formula  space group  functional  result
MgSn₂ZnTe₄  P2/m, No. 10  HSE06  unit cell volume (8 atoms) 227.5 Å³
Sn2ZrPbO6  P4mm  r2SCAN  volume of the unit cell (10 atoms) 141.5 Å³
cubic Laves phase YbAl₂  -  r2SCAN  volume of the conventional unit cell 479.3 Å³; number of formula units Z 8
AgGaOS  P3m1  PBE  unit-cell volume 69.99 Å³; number of atoms in the cell 4
Na₁₂Mg₂In₈Ge₂Se₅S₁₉  Pm, No. 6  r2SCAN  conventional cell volume 1009 Å³; number of formula units Z 1
α-CaF₂  -  revPBE+D3  volume of the conventional unit cell (12 atoms) 166.8 Å³
Rb₂MgCl₂I₂  I4/mmm, No. 139  PBEsol  cell volume (14 atoms) 462.9 Å³
BeHgS₂  Pna2₁, No. 33  r2SCAN  conventional cell volume 308.1 Å³; number of atoms in the cell 16